crystal, symmetry, system, method, remark, result, observed
amorphous GeTeSe (atomic ratio Ge:Te:Se = 44:32:24), -, -, r²SCAN+rVV10, a learned potential made the glass, density 5.14 g/cm³, -
RbDyO2, R-3m, V_Dy, r²SCAN with HSE06 band edges, -, unpaired electrons outside 4f shells (charge 0) 1; unpaired electrons outside 4f shells (charge -1) 0.00; unpaired electrons outside 4f shells (charge -2) 1; unpaired electrons outside 4f shells (charge -3) 0.00, -
BeFeSi, I4mm, same cell size and shape as BeOsSi, PBEsol+DMFT, -, largest lasting moment of a d shell in the paramagnet 0.139 μB; largest instantaneous moment of a d shell 1.645 μB, -
La6Zn7, R-3m, -, r2SCAN meta-GGA, -, mean Bader basin volume (La) 27.0 Å³; mean Bader basin volume (Zn) 21.4 Å³, -
Ba2SrCaSb2O, Immm, -, HSE06 with spin–orbit coupling, -, "undoped conductivity over relaxation time (a, 600 K) 0.0036 ×10¹⁸ per Ω m s; undoped conductivity over relaxation time (a, 900 K) 0.072 ×10¹⁸ per Ω m s; undoped conductivity over relaxation time (b, 600 K) 0.0026 ×10¹⁸ per Ω m s; undoped conductivity over relaxation time (b, 900 K) 0.053 ×10¹⁸ per Ω m s; undoped conductivity over relaxation time (c, 600 K) 0.00032 ×10¹⁸ per Ω m s; undoped conductivity over relaxation time (c, 900 K) 0.0062 ×10¹⁸ per Ω m s", -
TiPd2Cu, P4/mmm, -, r2SCAN meta-GGA, -, mean interband ε2 from 800 to 2500 nm 25, -
NaMgSb, P4/nmm, -, HSE06 with spin–orbit coupling, -, undoped conductivity over relaxation time (900 K) 0.0019 ×10¹⁸ per Ω m s, -
3C-SiC, F-43m, Al on Si's site next to O on C's site, HSE06 hybrid DFT, -, binding energy (positive if they attract) (Fermi level at mid-gap) 1.81 eV; binding energy (positive if they attract) (Fermi level at the conduction band's bottom) 1.45 eV, -
Ba4AsBiO, I4mm, -, rev-vdW-DF2, -, calculated smallest direct gap 0.587 eV, -
A15 V3Ge, -, -, DFT (PBEsol), -, shear modulus 49 GPa; Young's modulus 135 GPa, -
CdRh2S4, Fd-3m, -, r2SCAN meta-GGA, -, field gradient Vzz (Cd) 0.00 ×10²¹ V/m²; field gradient Vzz (Rh) -3.60 ×10²¹ V/m²; field gradient's asymmetry (Rh) 0.00; field gradient Vzz (S) 0.27 ×10²¹ V/m²; field gradient's asymmetry (S) 0.00; quadrupole coupling size (S) 0.455 MHz, -
YNi6Zn6, Immm, -, r2SCAN meta-GGA, -, bulk modulus 142 GPa, -
P-4m2 InGaSb2(100) [zincblende (110)] grown on Pnma LaYO3(001), -, -, r²SCAN+rVV10 with HSE06 band edges, -, valence offset (film less substrate) 3.05 eV; conduction offset (film less substrate) -3.19 eV, -
La3AuSi3, Imm2, -, r2SCAN meta-GGA, -, states at Fermi level with spin-orbit coupling 0.50 per eV per atom, -
fcc cerium, -, (110)-oriented surface, r2SCAN meta-GGA, -, work function 2.98 eV, "Ce (fcc, Fm-3m): work function = 2.9 eV"
F-43m GaAs(110) with a Fm-3m KCl(100) overlayer, -, -, r²SCAN+rVV10, -, work of separation 0.213 J/m²; shortest distance across 2.43 Å; interface dipole -0.991 eV, -